Simulation summary

WO₂Br₂ in Pmc2₁, orthorhombic by r2SCAN+D4 → unit cell volume (10 atoms) 249.5 Å³, volume per atom 24.95 Å³
WSiC₂ in P3m1, trigonal by PBEsol → unit cell volume (Z = 1) 46.10 Å³
Sn₃N₄ in P31c, trigonal by MACE-MPA-0 (machine-learned potential) → cell volume V (Z = 4) 483.6 Å³
rocksalt CdTe in Fm3̄m, cubic by PBEsol → volume of the conventional unit cell 214.4 Å³, number of formula units Z 4
BaHgO2 in P-31m by HSEsol → cell volume (12 atoms) 249.1 Å³
ordered Ge₀.₅Sn₂.₅N₄ in Pm, monoclinic by PBE → unit cell volume (14 atoms) 228.6 Å³, volume per atom 16.33 Å³
FeCd₆ in Cmcm, orthorhombic by r²SCAN → conventional cell volume (28 atoms) 573.1 Å³
RbTaS₃ in P6₃mc, hexagonal by r²SCAN → unit cell volume (Z = 2) 268.6 Å³, volume per atom 26.86 Å³
RbClO₃ in R3m, rhombohedral by r2SCAN+D4 → volume of the conventional unit cell (hexagonal axes, Z = 3) 254.4 Å³
WPdNi₂Ge₂ in P4mm, tetragonal by PBEsol → volume of the conventional unit cell (6 atoms) 80.32 Å³
AuNiIn₂ in P3m1, trigonal by PBEsol → unit-cell volume (Z = 1) 75.48 Å³
Zr₂Mo₂C₃ in R3̄m, rhombohedral by PBEsol → volume of the unit cell (hexagonal axes) 266.5 Å³, number of atoms in the cell 21
RuWO₅ in Amm2, orthorhombic by PBEsol → unit-cell volume (14 atoms) 179.2 Å³
anti-Ruddlesden–Popper Ca4As2O in I4/mmm by PBEsol → unit cell volume 309.0 Å³, number of formula units Z 2, volume per atom 22.07 Å³
InSbTe₄ in P1̄, triclinic by PBEsol → volume of the conventional unit cell (24 atoms) 720.2 Å³
Ag2CdSnTe4 in I-42m by HSE06+D3 → unit-cell volume (16 atoms) 514.6 Å³
Na₃Mn₂Cl₈ in P1̄, triclinic by r2SCAN+U+rVV10 → volume of the conventional unit cell 594.9 Å³, number of atoms in the cell 26, volume per atom 22.88 Å³
La₂PdZn₃ in Fmmm, orthorhombic by r²SCAN → volume of the conventional unit cell 1087 Å³, number of atoms in the cell 48, volume per atom 22.64 Å³
Pb₂Sc₂O₅ in P4/mmm, tetragonal by SevenNet-0 (machine-learned potential) → volume of the unit cell 136.9 Å³, number of atoms in the cell 9, volume per atom 15.21 Å³
B2 RuAl in Pm-3m by r2SCAN+rVV10 → cell volume V 26.45 Å³, number of atoms in the cell 2, volume per atom 13.23 Å³
LaLuTe3 in Pnma by r2SCAN+rVV10 → cell volume V (20 atoms) 624.4 Å³
D03 Fe₃Ga by optB86b-vdW → cell volume (Z = 4) 185.9 Å³, volume per atom 11.62 Å³
ordered Ba₀.₈₇₅Sr₀.₀₆₂₅Ca₀.₀₆₂₅ in P4/mmm, tetragonal by r²SCAN → unit cell volume 1046 Å³, number of atoms in the cell 16, volume per atom 65.36 Å³
InGa5P5Sb in P3m1 by MACE-MPA-0 (machine-learned potential) → conventional cell volume (12 atoms) 280.0 Å³, volume per atom 23.33 Å³
Bi in C2/m, monoclinic by LDA → volume of the unit cell (4 atoms) 127.3 Å³
V₂NbB₃ in P3̄m1, trigonal by RPBE → cell volume (6 atoms) 65.06 Å³
Sr₃Ti₂ZrO₉ in P4/mmm, tetragonal by MACE-MPA-0 (machine-learned potential) → unit cell volume (15 atoms) 197.3 Å³, volume per atom 13.16 Å³
TaV₂Mo₅ in I4/mmm, tetragonal by PBEsol → unit cell volume 239.9 Å³, number of formula units Z 2, volume per atom 14.99 Å³
ordered Si₀.₃Ge₀.₇ in I4̄m2, tetragonal by PBEsol → volume of the unit cell 437.6 Å³, number of atoms in the cell 20
Sr₂NbO₄ in I4/mmm, tetragonal by r²SCAN → unit cell volume 204.4 Å³, number of atoms in the cell 14
Sc₄As₃Se in Cmmm, orthorhombic by OFR2 → conventional cell volume 320.7 Å³, number of atoms in the cell 16
Li2MgAl in F-43m by r²SCAN → conventional cell volume (16 atoms) 290.9 Å³